Computed values

At the r2SCAN+rVV10 level, Ge2Si2O7 in C2/c shows a r2SCAN+rVV10 work of adhesion W_ad with Ag(001) of 2.05 J m⁻², a r2SCAN+rVV10 interfacial energy with Ag(001) of 0.69 J m⁻² and a r2SCAN+rVV10 wetting ratio with Ag(001) of 0.80.